DFT results

- cubic CdF2(111) on monoclinic PrNbO4(22-1): r2SCAN+rVV10 with HSE06 band edges (remark: 4f levels left out) VBO (CdF2 − PrNbO4) -1.74 eV, CBO (CdF2 − PrNbO4) -1.75 eV
- Pnma SrCO3(001) on I-42d AgInTe2(110): r2SCAN+rVV10 with HSE06 band edges VBO (SrCO3 − AgInTe2) -1.56 eV, CBO (SrCO3 − AgInTe2) 4.04 eV
- Pnma CaSnO3(100) on Pm-3m Na3OCl(110): r2SCAN+rVV10 with HSE06 band edges VBO (CaSnO3 − Na3OCl) -2.93 eV, CBO (CaSnO3 − Na3OCl) -2.38 eV
- cubic AlSb(110) on tetragonal CdZnTe2(112) [zincblende (110)]: r2SCAN+rVV10 with dielectric-dependent hybrid r2SCAN band edges (remark: not checked against measurements) VBO (AlSb − CdZnTe2) 0.40 eV, CBO (AlSb − CdZnTe2) 0.27 eV
- trigonal La2O3(0001) on cubic SiC2N4(100): r2SCAN+rVV10 with HSE06 band edges VBO (La2O3 − SiC2N4) 0.58 eV, CBO (La2O3 − SiC2N4) 0.29 eV
- P42/mnm SnO2(100) on Fm-3m SrTe(100): r2SCAN+rVV10 with HSE06 band edges VBO (SnO2 − SrTe) -2.71 eV, CBO (SnO2 − SrTe) -2.05 eV
- cubic Y3Al5O12(110) on NaCl-type LuN(100): r2SCAN+rVV10 with HSE06 band edges VBO (Y3Al5O12 − LuN) -3.02 eV, CBO (Y3Al5O12 − LuN) 2.16 eV
- orthorhombic KAuO2(011) on tetragonal CuInSe2(101): r2SCAN+rVV10 with HSE06 band edges VBO (KAuO2 − CuInSe2) -1.23 eV, CBO (KAuO2 − CuInSe2) 0.927 eV
- orthorhombic CaCl2(010) on tetragonal CuGaS2(110): r2SCAN+rVV10 with HSE06 band edges VBO (CaCl2 − CuGaS2) -2.96 eV, CBO (CaCl2 − CuGaS2) 1.90 eV
- R-3m NaTmS2(0001) on Pnma BaSi2O5(100): r2SCAN+rVV10 with HSE06 band edges (remark: 4f levels left out) VBO (NaTmS2 − BaSi2O5) 2.29 eV, CBO (NaTmS2 − BaSi2O5) -1.22 eV
- orthorhombic Ba2ZnSb2(110) on orthorhombic InPO4(010): r2SCAN+rVV10 with HSE06 band edges VBO (Ba2ZnSb2 − InPO4) 3.80 eV, CBO (Ba2ZnSb2 − InPO4) -0.11 eV
- rhombohedral CaPtF6(01-12) on stannite Cu2CdSnTe4(101): r2SCAN+rVV10 with HSE06 band edges VBO (CaPtF6 − Cu2CdSnTe4) -2.37 eV, CBO (CaPtF6 − Cu2CdSnTe4) 1.76 eV